DFT results

Within DFT (r2SCAN), SrCu2RhN3 (P4/nmm) is found to have a unit cell volume (Z = 2) of 230.2 Å³.
Within DFT (r2SCAN), CrPdS2 (P63/mmc) is found to have a cell volume (8 atoms) of 130.6 Å³ and a volume per atom of 16.33 Å³.
Within DFT (r2SCAN), AlLaNi (P-62m) is found to have a conventional cell volume (Z = 3) of 180.6 Å³.
Cu6SSe7SnW (R3m) was studied in r2SCAN+SOC, where its unit cell volume (hexagonal axes, Z = 3) equals 1054 Å³ and its volume per atom equals 21.96 Å³.
WNb2Al (P4/mmm) was studied in DFT-PBEsol, where its unit cell volume equals 66.28 Å³ and its number of formula units Z equals 1.
α-tin(II) oxide (P4/nmm) was studied in rev-vdW-DF2, where its volume of the conventional unit cell equals 71.67 Å³ and its number of atoms in the cell equals 4.
Within DFT (r2SCAN), Fe2TaGa (Fm-3m) is found to have a volume of the conventional unit cell (Z = 4) of 213.0 Å³.
TlNi2SbO6 (R3) was studied in r2SCAN+U, where its unit-cell volume (hexagonal axes) equals 343.2 Å³, its number of atoms in the cell equals 30 and its volume per atom equals 11.44 Å³.
Within DFT (r2SCAN), La3Pd6Ag2 (Im-3m) is found to have a volume of the conventional unit cell of 938.1 Å³, a number of formula units Z of 4 and a volume per atom of 21.32 Å³.
Within r2SCAN+SOC, W3Mo (P4/nmm) is found to have a cell volume (8 atoms) of 126.8 Å³.
Within DFT-PBEsol, L12 InPt3 is found to have a unit cell volume (4 atoms) of 63.66 Å³.
cassiterite (tin(IV) oxide) was studied in BLYP, where its volume of the conventional unit cell equals 77.76 Å³, its number of atoms in the cell equals 6 and its volume per atom equals 12.96 Å³.
CdI4Rb2 (P21/m) was studied in r2SCAN+rVV10, where its cell volume V (14 atoms) equals 625.0 Å³.
Within DFT (r2SCAN), La4FeIr5 (Pmna) is found to have a unit cell volume (20 atoms) of 435.8 Å³.
Within r2SCAN+rVV10, Cl5SmTl2 (Pnma) is found to have a cell volume V of 877.8 Å³ and a number of atoms in the cell of 32.
Within DFT (r2SCAN), Al4AuPd (P4/mmm) is found to have a conventional cell volume (6 atoms) of 105.9 Å³.
InSn (P-6m2) was studied in DFT-PBEsol, where its cell volume equals 156.8 Å³ and its number of formula units Z equals 3.
O5Pb2Zr (I4/mmm) was studied in r2SCAN+rVV10, where its volume of the unit cell (32 atoms) equals 475.2 Å³.
Within r2SCAN+rVV10, Ca7F12 (P-1) is found to have a volume of the conventional unit cell (19 atoms) of 281.2 Å³ and a volume per atom of 14.80 Å³.
KTi3Bi5 (P6/mmm) was studied in DFT (r2SCAN), where its volume of the conventional unit cell equals 270.5 Å³, its number of formula units Z equals 1 and its volume per atom equals 30.06 Å³.
Within DFT (r2SCAN), Ru2SrTe5 (P-1) is found to have a unit cell volume (Z = 4) of 964.5 Å³.
anti-NiAs-type niobium(III) nitride was studied in rev-vdW-DF2, where its volume of the unit cell equals 43.89 Å³, its number of atoms in the cell equals 4 and its volume per atom equals 10.97 Å³.
Within hybrid DFT (HSE06), Ir3Nb (R-3m) is found to have a conventional cell volume (hexagonal axes) of 175.3 Å³ and a number of atoms in the cell of 12.
CrCsI8Zn2 (R-3) was studied in r2SCAN+U+rVV10, where its unit-cell volume (hexagonal axes, Z = 3) equals 1328 Å³ and its volume per atom equals 36.90 Å³.